tetragonal copper mercury aluminum selenide (CuHg2AlSe4) (space group I-42m) by r²SCANh -> unit cell volume (Z = 2) 402.9 Å³, volume per atom 25.18 Å³
rhombohedral rubidium cerium zirconium sulfide (Rb3Ce3ZrS8) (space group R-3m) by r²SCAN+rVV10 -> cell volume (hexagonal axes) 1359 Å³, number of formula units Z 3
cubic tin germanide (Sn3Ge5) (space group P-43m) by GFN1-xTB (tight binding) -> cell volume 216.8 Å³, number of formula units Z 1
B4NPAs2 (space group Pmm2) by GFN1-xTB (tight binding) -> unit cell volume (8 atoms) 113.9 Å³
orthorhombic NH4GaBr4 (space group Pnma) by r²SCAN -> volume of the unit cell (40 atoms) 912.0 Å³
WO3 (space group P21/c) by HISS -> volume of the unit cell 216.6 Å³, number of atoms in the cell 16
monoclinic CdSbGaS4 (space group C2) by GGA-PBEsol -> unit-cell volume 344.1 Å³, number of atoms in the cell 14
monoclinic Ba-La-Au compound Ba3LaAu4 (space group Pm) by r²SCAN -> conventional cell volume (8 atoms) 253.7 Å³
In3Ga3P2As4 (space group Pm) by GGA-PBEsol -> unit cell volume 293.5 Å³, number of formula units Z 1
tetragonal Fe-Ni compound FeNi4 (space group I4/m) by r²SCAN -> unit cell volume (10 atoms) 107.8 Å³
monoclinic Ba-Au compound Ba4Au3 (space group C2/m) by HISS -> volume of the unit cell (14 atoms) 612.6 Å³, volume per atom 43.76 Å³
tetragonal BaSr3Cl4F4 (space group I4mm) by GGA-PBEsol -> conventional cell volume 531.9 Å³, number of formula units Z 2
tetragonal Sc-Ru-Pt compound Sc5Ru4Pt (space group P4/mmm) by r²SCAN -> conventional cell volume 165.1 Å³, number of atoms in the cell 10
monoclinic iron zirconium molybdenum oxide (FeZr7Mo8O32) (space group C2) by r²SCAN+U -> volume of the conventional unit cell (96 atoms) 1010 Å³
Bi25GaO39 (space group P1) by r²SCAN -> cell volume (Z = 1) 1073 Å³
hexagonal CrSi2 by MACE-MPA-0 (machine-learned potential) -> unit cell volume 107.1 Å³, number of formula units Z 3
monoclinic lithium nickel manganese oxide (Li3Ni3MnO8) (space group C2/m) by r²SCAN -> unit cell volume 267.3 Å³, number of formula units Z 2
tetragonal Ta-Rh-In compound Ta2Rh2In (space group I4/mmm) by HSE -> volume of the conventional unit cell 168.1 Å³, number of atoms in the cell 10
tetragonal ordered Ba0.75Sr0.25F2 (space group I4/mmm) by r²SCAN -> unit cell volume (24 atoms) 452.6 Å³
perovskite SrHfS3 by r²SCAN -> cell volume V 465.6 Å³, number of formula units Z 4
tetragonal BaLaMnFeO6 (space group I-4) by r²SCAN -> unit cell volume (Z = 2) 239.6 Å³
2H-WSSe (space group P63mc) by DFT-LDA -> unit cell volume (6 atoms) 109.1 Å³
K2Rb2TeSe (space group Imma) by MACE-MPA-0 (machine-learned potential) -> unit cell volume 1096 Å³, number of formula units Z 4
Mo3Co (space group Pm-3n) by GGA-PBEsol -> cell volume (8 atoms) 112.4 Å³, volume per atom 14.05 Å³
Mg4SiGeO8 (space group I-4) by GGA-PBEsol -> conventional cell volume 325.3 Å³, number of atoms in the cell 28, volume per atom 11.62 Å³
pyrite-type PtBi2 (space group Pa-3) by DFT-LDA -> unit-cell volume 294.9 Å³, number of formula units Z 4
tetragonal Ce-Co-Ga compound CeCoGa5 (space group P4/mmm) by r²SCAN -> unit cell volume 123.6 Å³, number of formula units Z 1, volume per atom 17.66 Å³
tetragonal V-Re compound V8Re (space group I4/mmm) by HSE12s -> cell volume (18 atoms) 235.4 Å³
orthorhombic FeTeO3 (space group Pnma) by r²SCAN+U -> unit-cell volume (Z = 4) 252.2 Å³, volume per atom 12.61 Å³
tetragonal lanthanum niobium oxide (LaNbO4) (space group P4/nbm) by r²SCAN -> unit cell volume 167.1 Å³, number of formula units Z 2
tetragonal LaMn2AsF4 (space group I-4m2) by r²SCAN+U -> cell volume V (16 atoms) 294.7 Å³
MgCdSSe (space group Pm) by SevenNet-l3i5 (machine-learned potential) -> cell volume 211.7 Å³, number of formula units Z 2